Calculated properties

## Tl2FeSnTe4 in I-42m
SOGGA results
net moment m per formula unit: 0.00 μB